Calculated properties

a (001)-oriented Ga5CoY surface [No. 123] (top layer 2 Ga, then Co and, on the other side, top layer YGa, then 2 Ga) was studied in r2SCAN meta-GGA, where its average surface energy equals 1.13 J/m^2 and its tensile surface stress averaged over both faces and all in-plane directions equals 1.9 N/m. Within r2SCAN meta-GGA, a (20-21)-oriented Rh6ScP4 surface [No. 174] (top layer P, then Rh and, on the other side, top layer P, then RhP2) is found to have an average surface energy of 1.51 J/m^2 and a tensile surface stress averaged over both faces and all in-plane directions of 2.8 N/m. Within r²SCAN+U, the (210) surface of CrTiMoO6 [P42nm] (ending in 3 O over CrTiMo and, on the other side, ending in 3 O over 3 O, CrTiMo and 3 O) is found to have an average surface energy of 1.18 J/m^2, an occupied surface-state energy relative to the VBM of 0.45 eV and a tensile surface stress averaged over both faces and all in-plane directions of 1.0 N/m. a (01-120)-oriented Cd4HgSe5 surface [No. 160] (top layer Cd4HgSe5, then Cd4HgSe5) was studied in r²SCAN+rVV10, where its average surface energy equals 0.44 J/m^2 and its tensile surface stress averaged over both faces and all in-plane directions equals 0.3 N/m. Within r2SCAN meta-GGA, the (110) surface of Zn2SnSiAs4 [I-4] (ending in ZnSnAs2 over As and, on the other side, ending in As over ZnSi) is found to have an average surface energy of 0.71 J/m^2, an empty surface state depth below EC of 0.39 eV and a tensile surface stress averaged over both faces and all in-plane directions of 0.6 N/m. Within r2SCAN meta-GGA, a (0001)-oriented AlNiY surface [No. 189] (top layer Y3Ni, then Ni2Al3 and, on the other side, top layer Ni2Al3, then Y3Ni) is found to have an average surface energy of 1.66 J/m^2 and a tensile surface stress averaged over both faces and all in-plane directions of 1.1 N/m. The (001) surface of Ag2In2Te3S [C2] (ending in Te over In and, on the other side, ending in Ag over Te) was studied in r²SCAN+rVV10, where its average surface energy equals 0.43 J/m^2 and its tensile surface stress averaged over both faces and all in-plane directions equals 0.2 N/m. a (110)-oriented Sn3MnBa4O12 surface [No. 229] (top layer a half-occupied layer of O, then Ba2MnSnO2 and, on the other side, top layer a half-occupied layer of O, then Ba2Sn2O2) was studied in r²SCAN+U, where its average surface energy equals 1.40 J/m^2, its occupied surface-state energy relative to the VBM equals 0.43 eV and its tensile surface stress averaged over both faces and all in-plane directions equals 0.0 N/m. Within r2SCAN meta-GGA, a (110)-oriented Ga2Fe5B2 surface [No. 64] (top layer Fe, then Fe and B and, on the other side, top layer Fe, then B) is found to have an average surface energy of 1.96 J/m^2 and a tensile surface stress averaged over both faces and all in-plane directions of 3.3 N/m. a (110)-oriented BeCu2GeSe4 surface [No. 121] (top layer Se, then 2 Cu and, on the other side, top layer BeGeSe2, then Se) was studied in r2SCAN meta-GGA, where its average surface energy equals 0.45 J/m^2 and its tensile surface stress averaged over both faces and all in-plane directions equals 0.8 N/m. a (031)-oriented InIr2RhMg2Y3 surface [No. 38] (top layer a half-occupied layer of Mg, then MgIn and, on the other side, top layer a half-occupied layer of Mg, then 2 Y) was studied in r2SCAN meta-GGA, where its average surface energy equals 1.27 J/m^2 and its tensile surface stress averaged over both faces and all in-plane directions equals 1.9 N/m. Within r2SCAN meta-GGA, a (101)-oriented Ru2EuGe2 surface [No. 139] (top layer Eu, then Ru and, on the other side, top layer Ru, then Ge) is found to have an average surface energy of 1.88 J/m^2 and a tensile surface stress averaged over both faces and all in-plane directions of 0.9 N/m.